Within r2SCAN+rVV10, monoclinic K3MnPu2Se6 in C2/m, monoclinic is found to have an occupied Pu 5f band centre relative to E_F of -1.40 eV, a 4p orbital population per Se atom (occupied states) of 4.8 and an occupied Se 4p band centre relative to E_F of -2.48 eV.
Within r²SCAN, tetragonal Sr3CaMn2O5S2 in I-4m2, tetragonal (300 K) is found to have a median heat-carrier MFP of 20 nm, a median group velocity of heat-carrying phonons of 3.1 km s⁻¹ and a median relaxation time τ of the heat carriers of 6.6 ps.
Within r²SCAN, orthorhombic Pt5Al3 in Cmmm, orthorhombic (remark: without LO-TO splitting) is found to have a highest optical phonon frequency at Γ of 374 1/cm.
Pb2SnI6 in R-3m was studied in HSE, where its calculated direct gap E_g,dir equals 2.644 eV.